{"formula": "BaO3", "sg": "Aea2", "xc": "r2SCAN+D3(BJ)", "volume per atom [Å³/atom]": 16.5}
{"formula": "monoclinic Pb3SnBr6Cl2", "sg": "C2/m, monoclinic", "xc": "r2SCAN + spin-orbit coupling", "valence-band spin splitting [meV]": 0.00, "valence-band spin-splitting coefficient α [eV Å]": 0.00, "conduction-band spin splitting Δc [meV]": 0.00, "k-linear conduction-band spin-splitting coefficient [eV Å]": 0.00}
{"formula": "cubic Cs2LiPuAt6", "sg": "Fm-3m, cubic", "xc": "r2SCAN+rVV10", "magnetic moment per atom [μB/atom]": 0.50}
{"formula": "trigonal NaMgCrCl6", "sg": "P-31c, trigonal", "xc": "HSE", "calculated band-gap energy [eV]": 4.09}
{"formula": "trigonal Na2PtTeO6", "sg": "P-31c, trigonal", "xc": "r²SCAN", "energy offset between the first and second valence bands [eV]": 0.00}
{"formula": "monoclinic Ba3Mg2Sb4", "sg": "C2/m, monoclinic", "xc": "r2SCAN+rVV10", "solar absorptivity of the opaque material [%]": 67, "visible light transmittance of a 10 nm film [%]": 42, "energy width ΔE of the hyperbolic window [eV]": 0.01, "absorptive part ε2 of the interband dielectric function averaged from 800 to 2500 nm": 1.1}
{"formula": "cubic HfRuTe", "sg": "F-43m, cubic", "xc": "r²SCAN", "E_form [eV/atom]": -0.73}
{"formula": "monoclinic CaMgCd4", "sg": "C2/m, monoclinic", "xc": "r²SCAN", "Im ε_inter at ħω = 3 eV": 5.5, "Im ε_inter at ħω = 5 eV": 3.1}
{"formula": "cubic Ti12Mn12N5(111) surface", "sg": "F-43m, cubic", "xc": "r²SCAN", "E_surf [J/m2]": 2.04}
{"formula": "In2Ga2P3As", "sg": "Pm", "case": "+0.75% biaxial strain in the (001) plane", "xc": "GGA-PBEsol", "volume per atom [Å³/atom]": 23.6}
{"formula": "La3MnO6", "sg": "Cmc21", "xc": "r2SCAN+U", "11 component of the elastic stiffness tensor in Voigt notation [GPa]": 175, "12 component of the elastic stiffness tensor in Voigt notation [GPa]": 63.7, "13 component of the elastic stiffness tensor in Voigt notation [GPa]": 81.9, "22 component of the elastic stiffness tensor in Voigt notation [GPa]": 157, "23 component of the elastic stiffness tensor in Voigt notation [GPa]": 64.6, "33 component of the elastic stiffness tensor in Voigt notation [GPa]": 218}
{"formula": "CsMgCl3", "sg": "P63/mmc", "xc": "r2SCAN+rVV10", "1D u_rms(Cs) at 0 K [Å]": 0.052, "1D u_rms(Mg) at 0 K [Å]": 0.061, "1D u_rms(Cl) at 0 K [Å]": 0.061}